DFT results

When Ag2Zn2TeO6 [C2/m] (at 300 K) is calculated with r2SCAN, the median free path (heat carriers) is 42 nm, the median speed (heat carriers) is 3.1 km/s and the median lifetime (heat carriers) is 16 ps.